Computed values

r2SCAN predicts that tetragonal RuNi₃Ca₂Ge₄ [No. 115] has an electrons per atom (filled shells, Ge 4p) of 3.2 and a band centre from the Fermi level (filled shells, Ge 4p) of -3.37 eV.
r2SCAN gives tetragonal Fe₂DyGe₂ [No. 139] an electrons per atom (filled shells, Dy 5d) of 2.3, a band centre from the Fermi level (filled shells, Dy 5d) of -2.82 eV, an electrons per atom (filled shells, Fe 3d) of 6.7, a band centre from the Fermi level (filled shells, Fe 3d) of -2.76 eV, an electrons per atom (filled shells, Ge 4s) of 1.3 and a band centre from the Fermi level (filled shells, Ge 4s) of -9.43 eV.
r2SCAN gives hexagonal Co₄HfB [No. 191] an electrons per atom (filled shells, Hf 5d) of 3.0, a band centre from the Fermi level (filled shells, Hf 5d) of -2.97 eV, an electrons per atom (filled shells, Co 3d) of 7.8, a band centre from the Fermi level (filled shells, Co 3d) of -2.64 eV, an electrons per atom (filled shells, B 2p) of 2.7 and a band centre from the Fermi level (filled shells, B 2p) of -4.66 eV.
r2SCAN predicts that orthorhombic MnGdB₄ [No. 55] has an electrons per atom (filled shells, Gd 5d) of 2.2, a band centre from the Fermi level (filled shells, Gd 5d) of -4.09 eV, an electrons per atom (filled shells, Gd 4f) of 7.1, a band centre from the Fermi level (filled shells, Gd 4f) of -4.31 eV, an electrons per atom (filled shells, Mn 3d) of 5.6 and a band centre from the Fermi level (filled shells, Mn 3d) of -2.61 eV.
r2SCAN+rVV10 predicts that (H5O2)2(SeO4) [P-421c] has an electrons per atom (filled shells, H 1s) of 0.4, a band centre from the valence band top (filled shells, H 1s) of -6.75 eV, an electrons per atom (filled shells, Se 4p) of 1.4, a band centre from the valence band top (filled shells, Se 4p) of -4.65 eV, an electrons per atom (filled shells, O 2p) of 4.9 and a band centre from the valence band top (filled shells, O 2p) of -2.73 eV.
r2SCAN predicts that NiPtSi2 [P4mm] has an electrons per atom (filled shells, Ni 3d) of 8.9, a band centre from the Fermi level (filled shells, Ni 3d) of -2.96 eV, an electrons per atom (filled shells, Pt 5d) of 8.9, a band centre from the Fermi level (filled shells, Pt 5d) of -5.37 eV, an electrons per atom (filled shells, Si 3p) of 2.8 and a band centre from the Fermi level (filled shells, Si 3p) of -5.53 eV.
r2SCAN predicts that RbCoNpN3 [P-1] has an electrons per atom (filled shells, Np 5f) of 3.9, a band centre from the valence band top (filled shells, Np 5f) of -1.77 eV, an electrons per atom (filled shells, N 2p) of 3.9 and a band centre from the valence band top (filled shells, N 2p) of -3.85 eV.
r2SCAN predicts that Hf5TiC5 [C2/m] has an electrons per atom (filled shells, Hf 5d) of 2.8, an electrons per atom (filled shells, Ti 3d) of 2.6, a band centre from the Fermi level (filled shells, Ti 3d) of -2.84 eV, an electrons per atom (filled shells, C 2p) of 3.4 and a band centre from the Fermi level (filled shells, C 2p) of -3.20 eV.
r2SCAN predicts that HfGe [Fm-3m] has an electrons per atom (filled shells, Hf 5d) of 3.0, a band centre from the Fermi level (filled shells, Hf 5d) of -2.77 eV, an electrons per atom (filled shells, Ge 4s) of 1.3, a band centre from the Fermi level (filled shells, Ge 4s) of -8.95 eV, an electrons per atom (filled shells, Ge 4p) of 3.1 and a band centre from the Fermi level (filled shells, Ge 4p) of -2.75 eV.
r2SCAN+rVV10 gives monoclinic C₁₃H₁₉NO₅ [No. 4] an electrons per atom (filled shells, N 2p) of 3.4 and a band centre from the valence band top (filled shells, N 2p) of -4.80 eV.
r2SCAN predicts that rhombohedral Ir₄Ni [No. 166] has an electrons per atom (filled shells, Ni 3d) of 8.7, a band centre from the Fermi level (filled shells, Ni 3d) of -2.08 eV, an electrons per atom (filled shells, Ir 5d) of 7.9 and a band centre from the Fermi level (filled shells, Ir 5d) of -3.94 eV.
r2SCAN+rVV10 gives MgCO₃·3H₂O nesquehonite an electrons per atom (filled shells, H 1s) of 0.4, a band centre from the valence band top (filled shells, H 1s) of -6.71 eV, an electrons per atom (filled shells, C 2p) of 1.4, a band centre from the valence band top (filled shells, C 2p) of -5.44 eV, an electrons per atom (filled shells, O 2p) of 5.0 and a band centre from the valence band top (filled shells, O 2p) of -3.21 eV.
r2SCAN+U+rVV10 gives Tutton salt (NH₄)₂Be₂NiF₈·6H₂O an electrons per atom (filled shells, O 2p) of 5.1, a band centre from the valence band top (filled shells, O 2p) of -3.97 eV, an electrons per atom (filled shells, F 2p) of 5.6 and a band centre from the valence band top (filled shells, F 2p) of -3.25 eV.
r2SCAN gives orthorhombic GaPtSc₄O [No. 63] an electrons per atom (filled shells, Ga 4p) of 3.0, a band centre from the Fermi level (filled shells, Ga 4p) of -1.46 eV, an electrons per atom (filled shells, O 2p) of 4.9 and a band centre from the Fermi level (filled shells, O 2p) of -6.38 eV.
r2SCAN+U predicts that trigonal MoInMnF₆ [No. 163] has an electrons per atom (filled shells, Mo 4d) of 3.9, a band centre from the valence band top (filled shells, Mo 4d) of -2.90 eV, an electrons per atom (filled shells, F 2p) of 5.6 and a band centre from the valence band top (filled shells, F 2p) of -4.90 eV.
r2SCAN+rVV10 gives monoclinic NpPb₂Tl₃Se₆ [No. 12] an electrons per atom (filled shells, Tl 6s) of 1.9, a band centre from the valence band top (filled shells, Tl 6s) of -4.27 eV, an electrons per atom (filled shells, Tl 6p) of 1.0, an electrons per atom (filled shells, Pb 6s) of 1.9, a band centre from the valence band top (filled shells, Pb 6s) of -6.88 eV and an electrons per atom (filled shells, Pb 6p) of 1.6.
r2SCAN predicts that tetragonal In₂Rh₂La [No. 129] has an electrons per atom (filled shells, La 5d) of 1.9, a band centre from the Fermi level (filled shells, La 5d) of -2.44 eV, an electrons per atom (filled shells, La 4f) of 0.2, a band centre from the Fermi level (filled shells, La 4f) of -1.62 eV, an electrons per atom (filled shells, Rh 4d) of 8.5 and a band centre from the Fermi level (filled shells, Rh 4d) of -2.14 eV.
r2SCAN gives monoclinic HfPa₈S₁₇ [No. 12] an electrons per atom (filled shells, Pa 6d) of 2.4, an electrons per atom (filled shells, Pa 5f) of 1.8, a band centre from the Fermi level (filled shells, Pa 5f) of -1.43 eV, an electrons per atom (filled shells, Hf 5d) of 2.7, an electrons per atom (filled shells, S 3p) of 4.4 and a band centre from the Fermi level (filled shells, S 3p) of -4.11 eV.
r2SCAN gives orthorhombic NiPuC₂ [No. 38] an electrons per atom (filled shells, Pu 6d) of 2.1, a band centre from the Fermi level (filled shells, Pu 6d) of -4.48 eV, an electrons per atom (filled shells, Pu 5f) of 5.3, a band centre from the Fermi level (filled shells, Pu 5f) of -1.10 eV, an electrons per atom (filled shells, Ni 3d) of 8.6 and a band centre from the Fermi level (filled shells, Ni 3d) of -3.01 eV.
r2SCAN+U gives cubic NpCrBa₂O₆ [No. 225] an electrons per atom (filled shells, Ba 5p) of 5.9, a band centre from the valence band top (filled shells, Ba 5p) of -11.96 eV, an electrons per atom (filled shells, Cr 3d) of 4.1, a band centre from the valence band top (filled shells, Cr 3d) of -2.65 eV, an electrons per atom (filled shells, Np 6d) of 1.7 and a band centre from the valence band top (filled shells, Np 6d) of -4.11 eV.
r2SCAN gives rhombohedral Sc₈CO₄N₃ [No. 166] an electrons per atom (filled shells, Sc 3d) of 1.6, a band centre from the Fermi level (filled shells, Sc 3d) of -4.16 eV, an electrons per atom (filled shells, C 2p) of 3.5, a band centre from the Fermi level (filled shells, C 2p) of -2.91 eV, an electrons per atom (filled shells, O 2p) of 5.0 and a band centre from the Fermi level (filled shells, O 2p) of -6.59 eV.
r2SCAN gives trigonal FeCu₂Sr₃O₉ [No. 164] an electrons per atom (filled shells, Cu 3d) of 8.9, a band centre from the Fermi level (filled shells, Cu 3d) of -3.40 eV, an electrons per atom (filled shells, Fe 3d) of 5.7, a band centre from the Fermi level (filled shells, Fe 3d) of -4.29 eV, an electrons per atom (filled shells, O 2p) of 5.0 and a band centre from the Fermi level (filled shells, O 2p) of -2.34 eV.
r2SCAN gives LiCd4Ge5O14(OH) [P-1] an electrons per atom (filled shells, Cd 4d) of 9.9, a band centre from the valence band top (filled shells, Cd 4d) of -5.87 eV, an electrons per atom (filled shells, Ge 4s) of 0.5, a band centre from the valence band top (filled shells, Ge 4s) of -7.28 eV, an electrons per atom (filled shells, Ge 4p) of 1.0 and a band centre from the valence band top (filled shells, Ge 4p) of -4.11 eV.
r2SCAN predicts that fluorite-type niobium dihydride has an electrons per atom (filled shells, Nb 4d) of 4.4, a band centre from the Fermi level (filled shells, Nb 4d) of -3.38 eV, an electrons per atom (filled shells, H 1s) of 1.0 and a band centre from the Fermi level (filled shells, H 1s) of -7.15 eV.
r2SCAN gives Bi3O4F [P2/c] an electrons per atom (filled shells, Bi 6s) of 1.7, a band centre from the valence band top (filled shells, Bi 6s) of -8.26 eV, an electrons per atom (filled shells, Bi 6p) of 1.4, a band centre from the valence band top (filled shells, Bi 6p) of -3.53 eV, an electrons per atom (filled shells, O 2p) of 5.0 and a band centre from the valence band top (filled shells, O 2p) of -2.53 eV.
r2SCAN predicts that Pd4SnB [Cmc21] has an electrons per atom (filled shells, B 2p) of 2.3 and a band centre from the Fermi level (filled shells, B 2p) of -5.01 eV.
r2SCAN predicts that ScPt6Cu5 [P2/m] has an electrons per atom (filled shells, Sc 3d) of 1.9, a band centre from the Fermi level (filled shells, Sc 3d) of -3.17 eV, an electrons per atom (filled shells, Pt 5d) of 9.1, a band centre from the Fermi level (filled shells, Pt 5d) of -3.14 eV, an electrons per atom (filled shells, Cu 3d) of 9.7 and a band centre from the Fermi level (filled shells, Cu 3d) of -2.39 eV.
r2SCAN predicts that filled skutterudite Fe₄NdP₁₂ has an electrons per atom (filled shells, Nd 5d) of 2.3, a band centre from the Fermi level (filled shells, Nd 5d) of -4.30 eV, an electrons per atom (filled shells, Fe 3d) of 7.1, a band centre from the Fermi level (filled shells, Fe 3d) of -1.37 eV, an electrons per atom (filled shells, P 3p) of 3.4 and a band centre from the Fermi level (filled shells, P 3p) of -3.92 eV.
r2SCAN+rVV10 predicts that monoclinic TlAsBr₃ [No. 12] has an electrons per atom (filled shells, Tl 6s) of 1.9, a band centre from the valence band top (filled shells, Tl 6s) of -3.79 eV, an electrons per atom (filled shells, Tl 6p) of 0.8, an electrons per atom (filled shells, As 4s) of 1.8, a band centre from the valence band top (filled shells, As 4s) of -10.26 eV and an electrons per atom (filled shells, As 4p) of 2.7.
r2SCAN gives monoclinic Sc₆PtSe₃S₂ [No. 12] an electrons per atom (filled shells, Pt 5d) of 9.0, a band centre from the Fermi level (filled shells, Pt 5d) of -3.95 eV, an electrons per atom (filled shells, Sc 3d) of 1.9, a band centre from the Fermi level (filled shells, Sc 3d) of -3.14 eV, an electrons per atom (filled shells, Se 4p) of 4.8 and a band centre from the Fermi level (filled shells, Se 4p) of -4.79 eV.
r2SCAN gives hexagonal Ga₃NiNb₂ [No. 194] an electrons per atom (filled shells, Ga 4p) of 2.3 and a band centre from the Fermi level (filled shells, Ga 4p) of -4.09 eV.
r2SCAN gives monoclinic Sn₆In₂Mg [No. 12] an electrons per atom (filled shells, Sn 5p) of 2.7 and a band centre from the Fermi level (filled shells, Sn 5p) of -2.85 eV.